Simulation summary

Task: estimate the r²SCAN+rVV10 result for Fd-3m Si(111)/R-3c TeO3(10-11).
Answer: minimum distance across the interface d_min 1.61 angstrom

Q: What does DFT (r2SCAN) give for the (001) surface of YCrO4F (C2/m) (ending in O over Cr)?
A: The direction-averaged surface stress (tensile positive) is 1.0 N/m.

Task: estimate the DFT (r2SCAN) result for Y2Au4Zn5 (Fmmm).
Answer: single-crystal elastic constant C11 180 GPa, single-crystal elastic constant C12 78.7 GPa, single-crystal elastic constant C13 76.2 GPa, single-crystal elastic constant C22 166 GPa, single-crystal elastic constant C23 71.8 GPa and single-crystal elastic constant C33 170 GPa

Task: estimate the DFT (r2SCAN) result for MgCdHg2Te4 (Cm).
Answer: lowest zone-center optical phonon frequency (negative if imaginary) 19.93 cm-1

Task: estimate the DFT (r2SCAN) result for BeCd3TeSe3 (R3m).
Answer: directionally averaged hole effective mass (harmonic mean) 0.360 m₀

Q: What does DFT (r2SCAN) give for Li8AuCd3 (Cm)?
A: The N(E_F) is 0.35 per eV per atom.

Q: What does r²SCAN+rVV10 give for Pm-3m AuZn(111)/R-3c Ga2O3(0001)?
A: The minimum distance across the interface d_min is 2.07 angstrom and the interface dipole Δ is 0.20 eV.

Task: estimate the MACE-MPA-0 (machine-learned potential) result for Ba8P4SO (C2/m).
Answer: formation energy -1.27 eV per atom

Task: estimate the DFT (r2SCAN) result for CaFeIn4 (Pmma).
Answer: magnetic moment per atom 0.00 μB per atom

Q: What does r²SCANh+SOC give for Ca2CdIBr5 (Cm)?
A: The theoretical band gap is 3.74 eV.

Task: estimate the PBEsol+SOC result for NiMoO3 (R-3) (+2% biaxial strain in the (0001) plane).
Answer: magnetic moment per atom 0.20 μB per atom

Q: What does DFT (r2SCAN) give for WMoRh2 (Pmm2)?
A: The bulk modulus K is 300 GPa.

Q: What does hybrid DFT (HSE06) give for LaSn3SiP3S12 (P1)?
A: The theoretical band gap is 2.56 eV.

Q: What does r²SCAN+rVV10 shifted to the HSE06 gap give for Tl2HgReCl8 (P-1)?
A: The long-wavelength refractive index is 1.99, the optical dielectric constant is 3.94, the index of refraction at 589 nm is 2.06, the double refraction at long wavelengths is 0.106, the birefringence (λ = 589 nm) is 0.117 and the Abbe number is 15.

Q: What does r²SCAN shifted to the HSE06 gap give for Li5PS4Cl2 (Amm2)?
A: The refractive index along the a axis at 589 nm is 1.98, the refractive index for 589 nm light polarised parallel to the b-axis is 2.01 and the real part of the refractive index for E ∥ c at 589 nm is 2.02.

Task: estimate the DFT (PBEsol) result for MgMnIn4Se8 (R3m).
Answer: formation energy -0.56 eV per atom

Q: What does r²SCAN with HSE06's shift give for a-(SnO2)0.587(GeO2)0.326(Ga2O3)0.087 (remark: a learned potential made the glass)?
A: The index of refraction at 633 nm is 1.972.

Q: What does DFT (PBEsol) give for Ti4C2AsSe (P-6m2)?
A: The electronic density of states near the Fermi level (within about 0.4 eV) is 0.466 states/eV per atom.

Q: What does PBEsol with spin–orbit coupling give for TaN (P-62m)?
A: The ħΩ_p is 3.2 eV, the rms Fermi velocity √⟨v_F²⟩ is 0.70 ×10⁶ m/s, the DOS at E_F summed over both spin channels is 0.09 per eV per atom, the electron-phonon coupling parameter λ_ep is 0.12, the λ_tr is 0.12 and the phonon energy at which the cumulative transport electron-phonon coupling reaches half its total is 23 meV.

Task: estimate the DFT (r2SCAN) result for NaIrO3 (Cmcm).
Answer: hull distance 0.0 meV per atom, cohesive energy E_c 4.53 eV per atom, mass density 7.84 g cm⁻³ and energy of formation including the spin-orbit interaction -1.222 eV per atom

Q: What does r²SCAN with spin–orbit coupling give for WMoSe4 (P-6m2) (remark: The undoped crystal's own electrons and holes change the coefficient by 10 μV/K or more up to 10¹⁸ per cm³ at 900 K, and the second set's often at heavier doping and lower temperature too. Those values hang on the gap, and on giving electrons and holes the same relaxation time. r2SCAN usually makes a gap too narrow. HSE06 gives these bands a gap of 1.27 eV)?
A: The intrinsic S_aa(600 K) is -9 uV/K, the intrinsic S_aa(900 K) is 37 uV/K, the intrinsic c-axis thermopower at 600 K is -467 uV/K and the intrinsic c-axis thermopower at 900 K is -412 uV/K.

Task: estimate the r²SCAN+rVV10 result for a (100) slab of In4AsP3 (P-43m) (a half-occupied layer of P termination above 2 In).
Answer: direction-averaged surface stress (tensile positive) 1.1 N/m

Task: estimate the DFT (r2SCAN) result for Tl3BO3 (P63/m).
Answer: density-of-states mass of conduction electrons 0.39 m₀, effective density of states in the conduction band at room temperature 6.1e+18 per cm³, energy difference between the first and second conduction bands 0.19 eV, hole effective mass 1.3 m₀, hole DOS mass m_dh 2.7 m₀ and N_v at room temperature 1.1e+20 per cm³

Task: estimate the r²SCAN+rVV10 result for La2RhS (Cmcm).
Answer: 3p orbital population per S atom (occupied states) 4.5 and occupied S 3p band center relative to the Fermi level -4.54 eV

Q: What does PET-MAD-S 1.6 (machine-learned potential) give for a neutral missing Au atom in La4Pt3Au (Pm-3m) (32-atom cell, from the pure elements)?
A: The energy of formation is 1.29 eV.

Task: estimate the DFT (r2SCAN) result for the (2-1-12) surface of SrFe4O7 (P312) (remark: perhaps lowered by a distortion).
Answer: γ_surf 1.16 J/m²

Task: estimate the DFT (r2SCAN) result for K2MgRh2O6 (R-3).
Answer: Curie temperature T_C 197 K, mean-field transition temperature T_MF 424 K, Weiss temperature 424 K and magnon band width 424 meV

Experiment gives ZrO2 (phase not stated) a linear thermal expansion coefficient of 10 10⁻⁶/K (technical ceramic).
Task: estimate the DFT (r2SCAN) result for ferroelectric orthorhombic ZrO2.
Answer: degree of cancellation of the positive thermal expansivity contribution by negative-γ phonon modes at room temperature (r2SCAN meta-GGA) 0.00 %, r2SCAN full-QHA average linear CTE at room temperature 7.4 ppm/K, maximum coefficient of linear thermal expansion in any direction at room temperature (r2SCAN) 8.8 ppm/K, minimum principal CTE α_min at room temperature (r2SCAN) 5.8 ppm/K, coefficient of linear thermal expansion α along the lowest-expansion axis (300 K, r²SCAN) 5.8 ppm/K and spread of the three axial thermal expansion coefficients at room temperature (r2SCAN) 3.02 ppm/K

Task: estimate the DFT (r2SCAN) result for ScHf3Cu2 (P4mm).
Answer: L* (CIELAB colour) 79, CIE a* -4, b* (CIELAB color) 2 and chroma in the CIE L*a*b* colour space 5

Q: What does DFT (r2SCAN) give for Li7N2H (R-3m)?
A: The hull distance is 35 meV per atom, the cohesive energy E_c is 2.71 eV per atom and the mass density is 1.21 g cm⁻³.

Task: estimate the r²SCAN with spin–orbit coupling result for Ra3HfSn2O9 (P-3m1).
Answer: spin splitting of the valence band 0.00 meV, valence-band linear Rashba/Dresselhaus spin-splitting coefficient 0.00 eV Å, conduction band spin-splitting energy 0.00 meV and spin-splitting coefficient α_CB 0.00 eV Å

Q: What does GW (G₀W₀@r²SCAN) give for GeAs2O7 (P-1)?
A: The theoretical band gap is 5.87 eV.